Calculated properties

## Mg2Rh3In (Cmmm), -0.75% uniaxial strain along [100]
DFT-HSE06 results
cell volume per atom: 15.2 Å3/atom

## Nb$_{5}$Sn (Cmmm), partner: MgO(001), face: (0 0 1)
DFT-r2SCAN results
r2SCAN-calculated adhesion work W$_{adh}$ at the interface with MgO(001): 0.90 J/m²

## Hf$_{2}$AuAl$_{3}$(10-11) surface (R-3m)
r2SCAN+rVV10 results
specific surface energy: 2.04 J/m²

## CsCrTe$_{2}$ (R3m), at 1.5 GPa
DFT-PBEsol results
magnetic moment per atom: 0.75 μB/atom

## zinc gallium telluride (P-42m)
DFT (LDA) results
lowest ω$_{opt}$(Γ) (< 0 if imaginary): 51.64 cm⁻¹

## TlYbInTe$_{3}$ (Cmcm)
r2SCAN+rVV10 results
spin contribution to the total magnetic moment with SOC: 0.08 μB per formula unit

## BaMgPdZn (R3m), Ca$_\text{Mg}$ center, 1 in 8
r2SCAN+D3(BJ) results
density of states N(E) averaged over approximately E$_{F}$ ± 0.4 eV: 0.535 states/eV per atom

## calcium oxide, Li$_\text{Ca}$ center, in the growth that favours it most
r2SCAN with HSE06 band edges results
remark: further charges may be stable
formation energy at the VBM for charge state +1: 2.37 eV
formation energy at the VBM for charge state 0: 1.68 eV
formation energy at the VBM for charge state -1: 2.57 eV

## Sr$_{2}$InO(OH)$_{3}$ (P3m1)
DFT-r2SCAN results
calculated bandgap: 0.70 eV

## MnTaVO$_{6}$ (P-31c)
r2SCAN+U results
shear modulus μ: 66.1 GPa
modulus of elasticity: 170 GPa
Poisson's ratio σ: 0.29
volumetric mass density: 6.34 g/cc
B: 120 GPa
universal anisotropy factor A$_{U}$: 0.74

## C$_{7}$H$_{5}$Cl$_{2}$FN$_{2}$O$_{3}$ (P-1)
r2SCAN+rVV10 results
electron band mass: 2.50 m_e

## HfNb$_{6}$Sn$_{6}$ (P6/mmm)
DFT-r2SCAN results
electronic DOS at the Fermi energy: 0.40 per eV per atom

## SrCaSe2 (P4/nmm), Br on Se's site, site 2c at 0.25 0.25 0.38
r2SCAN+rVV10 with HSE06 band edges results
remark: further charges may be stable
ε(+1/0) − E$_{v}$: 2.95 eV
E$_{c}$ − ε(+1/0): 0.04 eV

## Lu$_{2}$TeS (R-3m)
DFT-HSE06 results
density of states N(E) averaged over approximately E$_{F}$ ± 0.2 eV: 0.229 states/eV per atom
mean Fermi velocity ⟨v$_{F}$⟩: 4.175 10⁵ m/s

## YSc3Se4 (Cmmm)
DFT-r2SCAN results
electronic DOS at the Fermi energy: 0.58 per eV per atom

## CuGaGeS$_{4}$ (I-4), at 300 K
DFT-r2SCAN results
lattice thermal conductivity κ$_{L}$ of an individual 100 nm crystallite along the a axis: 4.3 W/mK
phonon thermal conductivity in the b direction inside one 100 nm grain: 4.3 W/mK
intragrain lattice thermal conductivity along c for a grain size of 100 nm: 4.9 W/mK